DFT results

NaAu3O4 (Pm-3n)
functional: r2SCAN
cell volume V: 208.2 Å³
number of atoms in the cell: 16
volume per atom: 13.01 Å³

La3GeS2 (C2/c)
functional: MACE-MPA-0 (machine-learned potential)
cell volume V: 655.6 Å³
number of formula units Z: 4

Ti2Pb2P3Cl3 (P-6m2)
functional: PBE
cell volume V: 213.0 Å³
number of formula units Z: 1
volume per atom: 21.30 Å³

In6PdCa2 (P-3m1)
functional: r2SCAN
cell volume V (9 atoms): 223.7 Å³

Zn3Hg2Se2STe2 (Cm)
functional: PET-OMat-S (machine-learned potential)
cell volume V (20 atoms): 555.5 Å³
volume per atom: 27.77 Å³

Cr2WMo3Nb2N4 (I4mm)
functional: r2SCAN
remark: doubtful
cell volume V: 287.8 Å³
number of formula units Z: 2
volume per atom: 11.99 Å³

Ti2MnZnO6 (R3)
functional: HSE06
cell volume V (hexagonal axes, 30 atoms): 317.1 Å³

CdMgLi2 (Fm-3m)
functional: PBE
cell volume V (16 atoms): 299.8 Å³
volume per atom: 18.74 Å³

SrLa8Ir4 (I4/m)
functional: r2SCAN
cell volume V: 937.0 Å³
number of atoms in the cell: 26

OsEuB4 (Cmmm)
functional: r2SCAN
cell volume V (24 atoms): 252.0 Å³

SnZnO3 (Pnma)
functional: rigid-ion Morse (force field)
cell volume V (Z = 4): 219.6 Å³

Ge3Sn (R3m)
functional: PBE
cell volume V (hexagonal axes): 323.5 Å³
number of formula units Z: 3
volume per atom: 26.95 Å³

Cu2Sc2S2TeSe (Cm)
functional: GAM
cell volume V (16 atoms): 358.5 Å³
volume per atom: 22.40 Å³

HfSn2SiO8 (R3m)
functional: r2SCAN
cell volume V (hexagonal axes): 918.4 Å³
number of formula units Z: 3

In2AlBi3 (P3m1)
functional: PBE
cell volume V: 225.3 Å³
number of formula units Z: 1

MoVO2F4 (I4/m)
functional: r2SCAN+rVV10
cell volume V: 216.8 Å³
number of formula units Z: 2
volume per atom: 13.55 Å³

Ca3SiF2 (Cmcm)
functional: HSE06
cell volume V (24 atoms): 517.6 Å³

RhSbTe (P21/c)
functional: r2SCAN
cell volume V (Z = 4): 277.9 Å³

KCN (Cc)
functional: PBEsol
cell volume V (Z = 4): 269.2 Å³

Rh2O3 (R-3c)
functional: PBE0
cell volume V (hexagonal axes): 312.3 Å³
number of formula units Z: 6

WNbS4 (Cm)
functional: PBE+D3(BJ)
cell volume V: 213.4 Å³
number of atoms in the cell: 12

ScY5N6 (C2/m)
functional: r2SCAN+rVV10
cell volume V: 336.9 Å³
number of atoms in the cell: 24

AgAlS2 (P3m1)
functional: vdW-DF3-opt2
cell volume V: 73.21 Å³
number of formula units Z: 1

TiHfPb2O6 (P4mm)
functional: PBEsol
cell volume V: 131.9 Å³
number of formula units Z: 1

Mn12Er2P7 (P-6)
functional: r2SCAN
cell volume V (21 atoms): 292.3 Å³

Hf4C2AsP (P-6m2)
functional: r2SCAN
cell volume V: 124.0 Å³
number of atoms in the cell: 8

GaIn3SbAs3 (P3m1)
functional: MS-B86bl
cell volume V (8 atoms): 233.9 Å³
volume per atom: 29.23 Å³

Cu6Zr2Y (P6/mmm)
functional: r2SCAN
cell volume V (Z = 1): 143.8 Å³

Zr3C (P63/mmc)
functional: r2SCAN
cell volume V (8 atoms): 150.6 Å³

BaSnF4 (P4/nmm)
functional: rev-vdW-DF2
cell volume V (Z = 2): 210.4 Å³

Ni4PtCo2Mn (P4/mmm)
functional: r2SCAN
cell volume V: 93.31 Å³
number of formula units Z: 1

Zr2Si3C3Sn2 (R3m)
functional: LDA
cell volume V (hexagonal axes): 477.4 Å³
number of atoms in the cell: 30